{"compound": "AlGa2In2As5", "space_group": "R3m", "system": "R3m ordered phase, 29% dissimilar pairs", "method": "r2SCAN meta-GGA", "energy relative to the R3m ordering with 43% unlike pairs [meV per atom]": -1.811}